DFT results

[r²SCAN] Y2Zn2O5 (space group P-3m1): net moment = 0.0 μB per atom
[r2SCAN+U] Ac4NiAl3O12 (space group I4/mmm): distance to the next valence band of its spin = 0.37 eV
[HSE06] amorphous InGaZnO4, interstitial Ag, mean over sites (remark: this method failed its lab check; a learned potential made the glass; only 1 of 6 sites gave a value): transition level above valence band (+1/-1) = 2.86 eV, transition level below conduction band (+1/-1) = -0.36 eV
[r²SCAN] V3Zn3N (space group Fd-3m): quadrupole coupling size (N) = 0.040 MHz, highest NQR line (N) = 0.030 MHz
[r²SCAN] HfTaO3N (space group P21): electron density of states mass = 1.6 m_e, effective density of conduction states at 300 K = 5.3e+19 per cm³, distance to the next conduction band = 0.20 eV, hole mass = 1.9 m_e, hole density of states mass = 3.2 m_e, effective density of valence states at 300 K = 1.4e+20 per cm³
[HSE06] Ba3SiO5 (tribarium silicate) (space group I4/mcm), O 1s level: binding energy from the valence band top = 527.26 eV
[r²SCAN] NiPtAu2Ag4 (space group Pc), superlattice with a 2 + 2 repeat: energy of formation = 0.0 eV per atom
[r²SCAN] ZnGe(PO4)2 (space group C2/m): bulk modulus = 88 GPa
[r²SCAN] BaLa (space group Cmmm): lowest optical phonon at the zone centre (negative if imaginary) = 14.73 cm⁻¹
[AM05] AgCd2AlTe4 (space group I-42m): energy of formation = -0.3 eV per atom
[r²SCAN] TaAlGe (space group Fdd2): mean Bader basin volume (Ta) = 18.0 Å³, mean Bader basin volume (Al) = 10.3 Å³, mean Bader basin volume (Ge) = 19.9 Å³
[GGA-PBEsol] NbPtGe (space group P63mc), lattice parameters set to ZrPtGe values: resistivity times mean free path, ρλ (along c) = 8.963 10⁻¹⁶ Ω m²